Ga₂GeO₅ (Pnnm), neutral vacant Ge site (Vac_Ge), at the Ge-rich extreme; r2SCAN meta-GGA; change of net moment: 0.0 μB
BaCo(PO4)2 (C2/m), neutral O vacancy, site 4i at 0.32 0 0.88, O-rich; r2SCAN+U; change of net moment: 0.0 μB
O₇SnTi₃ (P2₁/m), neutral vacant Sn site (Vac_Sn), at the Sn-rich extreme; r2SCAN meta-GGA (remark: Another defect let the crystal relax to a form that is 3 meV per atom lower, so the crystal is unstable at 0 K); change of net moment: 0.0 μB
LaC₆N₉ (lanthanum dicyanamide) (Cmcm), neutral vacant C site (Vac_C), 16h site at (0.14, 0.36, 0.55), C-rich conditions; r2SCAN meta-GGA; change of net moment: 0.0 μB